formula & space group & functional & remark & result \\
\hline
rock-salt calcium telluride & - & vdW-DF & - & unit cell volume (Z = 4) 273.3 Å³; volume per atom 34.16 Å³ \\
cubic Na$_3$Pt$_4$Ge$_4$ & I$\bar{4}$3m & r2SCAN & - & unit cell volume (22 atoms) 445.1 Å³ \\
rhombohedral Mg$_2$MnGa$_3$ & R$\bar{3}$m & r2SCAN & - & unit cell volume (hexagonal axes) 304.4 Å³; number of formula units Z 3 \\
tetragonal NbMo$_4$Pt$_2$Ru & P$\bar{4}$m2 & MACE-MPA-0 (machine-learned potential) & - & cell volume (8 atoms) 128.2 Å³ \\
monoclinic TiNb$_6$Se$_{13}$ & Pm & r2SCAN+rVV10 & - & unit cell volume 2132 Å³; number of formula units Z 4; volume per atom 26.65 Å³ \\
monoclinic Sr$_2$HfZrO$_6$ & Cm & SCAN+rVV10 & - & unit cell volume 300.2 Å³; number of formula units Z 2 \\
La2Ni4ZnP3 & P-4m2 & r2SCAN & - & cell volume 155.7 Å³; number of atoms in the cell 10; volume per atom 15.57 Å³ \\
PVO4 & Cmmm & r2SCAN & not the ground state; doubtful & volume of the unit cell (12 atoms) 104.6 Å³ \\
tetragonal Na$_3$MoO$_5$ & I4/mmm & r2SCAN+rVV10 & - & conventional cell volume (36 atoms) 518.4 Å³; volume per atom 14.40 Å³ \\
rutile tin dioxide & - & rigid-ion Morse (force field) & - & volume of the conventional unit cell 71.80 Å³; number of atoms in the cell 6 \\
orthorhombic PdIn & Cmcm & r2SCAN & - & unit cell volume (16 atoms) 286.9 Å³ \\
monoclinic Cs$_2$SnIClBr$_2$ & Pm & PBEsol & - & unit cell volume 312.6 Å³; number of formula units Z 1; volume per atom 44.66 Å³ \\
ZnPb4Te2Se3 & Cm & HSE06 & - & volume of the conventional unit cell (Z = 2) 610.0 Å³; volume per atom 30.50 Å³ \\
La2WO5 & P4/m & r2SCAN & - & volume of the conventional unit cell 976.6 Å³; number of atoms in the cell 64; volume per atom 15.26 Å³ \\
trigonal Ga$_5$AlP$_6$ & P31m & r2SCAN & - & volume of the conventional unit cell 243.7 Å³; number of formula units Z 1 \\
trigonal Pt$_2$In$_2$As & P3m1 & r2SCAN & - & unit cell volume (5 atoms) 101.1 Å³ \\